With r2SCAN, we obtain for a statistically disordered mixed crystal of Nb3Te0.25Au0.75 [Pm-3n] an alloy formation energy relative to the end members of 9.4 meV atom⁻¹, a solid-solution interaction parameter W of 0.201 eV per shared site, a net spin magnetization of 0.00 μB per atom, a calculated density of 10.62 g/cm3 and a deviation from Vegard's law, (V − V_Vegard)/V_Vegard of 0.1 %. With r2SCAN+U, we obtain for a statistically disordered mixed crystal of Ca(VxSc1−x)2O4 (x = 0.625) [P2_1/c] an alloy formation energy relative to the end members of 9.5 meV atom⁻¹, a solid-solution interaction parameter W of 0.142 eV per shared site, a calculated density of 4.34 g/cm3 and a deviation from Vegard's law, (V − V_Vegard)/V_Vegard of 0.0 %. Calculations on a statistically disordered mixed crystal of (VxGa1−x)2O3 (x = 0.25) [R-3c] with r2SCAN+U yield an alloy formation energy relative to the end members of 13.9 meV atom⁻¹, a solid-solution interaction parameter W of 0.186 eV per shared site, a net spin magnetization of 0.00 μB per atom, a calculated density of 6.03 g/cm3 and a deviation from Vegard's law, (V − V_Vegard)/V_Vegard of 0.4 %. Calculations on a random alloy of CdSn0.233Si0.767P2 [I-42d] with r2SCAN+rVV10 yield an alloy formation energy relative to the end members of 8.8 meV atom⁻¹, a solid-solution interaction parameter W of 0.197 eV per shared site, a calculated density of 4.23 g/cm3 and a deviation from Vegard's law, (V − V_Vegard)/V_Vegard of -0.1 %. Calculations on a random alloy of ZrTe0.75S2.25 [P21/m] with r2SCAN+rVV10 yield an alloy formation energy relative to the end members of 47.2 meV atom⁻¹, a solid-solution interaction parameter W of 0.336 eV per shared site, a calculated density of 4.51 g/cm3 and a deviation from Vegard's law, (V − V_Vegard)/V_Vegard of 4.1 %. Calculations on a statistically disordered mixed crystal of CrxZn1−xPt3 (x = 0.25) [Pm-3m] with r2SCAN yield an alloy formation energy relative to the end members of -9.9 meV atom⁻¹, a solid-solution interaction parameter W of -0.212 eV per shared site, a calculated density of 18.19 g/cm3 and a deviation from Vegard's law, (V − V_Vegard)/V_Vegard of -0.1 %. With r2SCAN, we obtain for a statistically disordered mixed crystal of Ca1−xLax (x = 0.254) [Fm-3m] an alloy formation energy relative to the end members of 60.4 meV atom⁻¹, a solid-solution interaction parameter W of 0.319 eV per shared site, a calculated density of 2.60 g/cm3 and a deviation from Vegard's law, (V − V_Vegard)/V_Vegard of 0.3 %. Calculations on a statistically disordered mixed crystal of Bi8Te4.5Se4.5 [R-3m] with r2SCAN+rVV10 yield an alloy formation energy relative to the end members of 12.2 meV atom⁻¹, a solid-solution interaction parameter W of 0.092 eV per shared site, a calculated density of 7.82 g/cm3 and a deviation from Vegard's law, (V − V_Vegard)/V_Vegard of 0.6 %. With r2SCAN, we obtain for a random alloy of AgAl0.233Sc0.767O2 [R-3m] an alloy formation energy relative to the end members of 24.6 meV atom⁻¹, a solid-solution interaction parameter W of 0.550 eV per shared site, a calculated density of 5.73 g/cm3 and a deviation from Vegard's law, (V − V_Vegard)/V_Vegard of -0.1 %. With r2SCAN, we obtain for a statistically disordered mixed crystal of LuxSc1−xVO4 (x = 0.75) [I4_1/amd] an alloy formation energy relative to the end members of 2.8 meV atom⁻¹, a solid-solution interaction parameter W of 0.091 eV per shared site, a calculated density of 5.70 g/cm3 and a deviation from Vegard's law, (V − V_Vegard)/V_Vegard of 0.1 %. Calculations on a statistically disordered mixed crystal of CuxAg1−xAlSe2 (x = 0.25) [I-42d] with r2SCAN yield an alloy formation energy relative to the end members of 7.2 meV atom⁻¹, a solid-solution interaction parameter W of 0.153 eV per shared site, a calculated density of 4.91 g/cm3 and a deviation from Vegard's law, (V − V_Vegard)/V_Vegard of -0.1 %. With r2SCAN, we obtain for a statistically disordered mixed crystal of Zr2NiP1.5As0.5 [P6_3/mmc] an alloy formation energy relative to the end members of 3.1 meV atom⁻¹, a solid-solution interaction parameter W of 0.041 eV per shared site, a calculated density of 6.58 g/cm3 and a deviation from Vegard's law, (V − V_Vegard)/V_Vegard of 0.0 %. With r2SCAN, we obtain for a statistically disordered mixed crystal of ZrxTi1−xN (x = 0.733) [Fm-3m] an alloy formation energy relative to the end members of 44.7 meV atom⁻¹, a solid-solution interaction parameter W of 0.457 eV per shared site, a calculated density of 6.80 g/cm3 and a deviation from Vegard's law, (V − V_Vegard)/V_Vegard of 0.9 %. With r2SCAN, we obtain for a statistically disordered mixed crystal of BeTe1−xSx (x = 0.077) [F-43m] an alloy formation energy relative to the end members of 22.4 meV atom⁻¹, a solid-solution interaction parameter W of 0.631 eV per shared site, a calculated density of 4.90 g/cm3 and a deviation from Vegard's law, (V − V_Vegard)/V_Vegard of 0.0 %. Calculations on a statistically disordered mixed crystal of CoCuMnSn [Fm-3m] with r2SCAN yield an alloy formation energy relative to the end members of 1.8 meV atom⁻¹, a solid-solution interaction parameter W of 0.014 eV per shared site, a net spin magnetization of 1.30 μB per atom, a calculated density of 8.68 g/cm3 and a deviation from Vegard's law, (V − V_Vegard)/V_Vegard of 1.1 %. Calculations on a statistically disordered mixed crystal of LaTixCo1−xO3 (x = 0.75) [Pnma] with r2SCAN+U yield an alloy formation energy relative to the end members of -89.3 meV atom⁻¹, a solid-solution interaction parameter W of -2.381 eV per shared site, a calculated density of 6.31 g/cm3 and a deviation from Vegard's law, (V − V_Vegard)/V_Vegard of 0.5 %.